First-principles data

With HSE06+SOC, we obtain for n-type carriers in Bi2Se2S [R3m] a S (900 K, doping 1e+18 cm⁻³) of -140 μV K⁻¹, a S (900 K, doping 1e+19 cm⁻³) of -222 μV K⁻¹ and a S (900 K, doping 1e+20 cm⁻³) of -117 μV K⁻¹.
Calculations on p-type transport in RbY(SeO3)Cl2 [P-1] with HSE06+SOC (remark: The holes are so heavy that they may hop rather than move in bands, which the calculation assumes) yield a S (900 K, doping 1e+18 cm⁻³) of 831 μV K⁻¹, a S (900 K, doping 1e+19 cm⁻³) of 632 μV K⁻¹, a S (900 K, doping 1e+20 cm⁻³) of 434 μV K⁻¹ and a S (900 K, doping 1e+21 cm⁻³) of 238 μV K⁻¹.
Calculations on n-type carriers in Ca5Ge2N6 [C2/c] with r2SCAN+SOC yield a S (900 K, doping 1e+18 cm⁻³) of -499 μV K⁻¹, a S (900 K, doping 1e+19 cm⁻³) of -304 μV K⁻¹ and a S (900 K, doping 1e+20 cm⁻³) of -136 μV K⁻¹.
With HSE06, we obtain for p-type transport in NaTmS2 [R-3m] a S (900 K, doping 1e+18 cm⁻³) of 748 μV K⁻¹, a S (900 K, doping 1e+19 cm⁻³) of 550 μV K⁻¹, a S (900 K, doping 1e+20 cm⁻³) of 354 μV K⁻¹ and a S (900 K, doping 1e+21 cm⁻³) of 174 μV K⁻¹.